First-principles data

| compound | space group | case | theory | result |
|---|---|---|---|---|
| NbIrCo₂ | Amm2, no. 38 | +2% strain applied along the [010] axis | mBEEF | density of states within about 0.2 eV of the Fermi level 0.735 states/eV per atom |
| HgCdTe₂ | P3m1, no. 156 | lithium substitutional on mercury (Li_Hg) | DFT-HSE06 | transition level above valence band (0/-1) 0.04 eV; transition level below conduction band (0/-1) 0.57 eV |
| Cu₂As | P4/nmm, no. 129 | - | DFT-r2SCAN | resistivity at 300 K (a) 12 μΩ cm; resistivity at 300 K (c) 17 μΩ cm |
| MgAg₄Bi₂ | P4₂/mnm, no. 136 | - | r2SCAN+rVV10 | density 9.24 g/cm³; energy above competing phases 142 meV/atom; cohesive energy 2.73 eV/atom; states at Fermi level 0.24 per eV per atom |
| Tb₃CuSiS₇ | P6₃, no. 173 | at 600 kelvin | DFT-r2SCAN | frequency below which heat is carried (50%) 40 cm-1; frequency below which heat is carried (90%) 100 cm-1 |
| CoAuSe₂ | R3̄m, no. 166 | - | HSE06 with spin–orbit coupling | undoped Seebeck coefficient with scattering by density of states (300 K) 517 μV/K; undoped Seebeck coefficient with scattering by density of states (600 K) 270 μV/K; undoped Seebeck coefficient with scattering by density of states (900 K) 187 μV/K |
| RbY₂TlS₄ | P6̄m2, no. 187 | - | DFT-r2SCAN | volume 26.8 Å³ per atom |
| TiRh | Cmcm, no. 63 | - | DFT-r2SCAN | plasma frequency 2.42 eV; rms Fermi velocity 2.63 ×10⁵ m/s; resistivity times mean free path 24.6 ×10⁻¹⁶ Ω m²; lowest plasma frequency 1.25 eV; highest plasma frequency 3.04 eV; resistivity times mean free path along best axis 15.3 ×10⁻¹⁶ Ω m² |
| Ba₄N₂HBr | R3̄m, no. 166 | - | DFT-PBEsol | energy of formation -0.96 eV per atom |
| LaPtO3 | P21/m | - | DFT-r2SCAN | magnetisation 0.16 T; spin polarisation at Fermi level -85 % |
| ZrAu₄ | Pnma, no. 62 | - | DFT-r2SCAN | elastic constant (C44) 27.5 GPa; elastic constant (C55) 42.5 GPa; elastic constant (C66) 30.5 GPa |
| Ca₂Cu₂NAs | P6̄m2, no. 187 | - | r2SCAN+D3(BJ) | volume 16.4 Å³ per atom |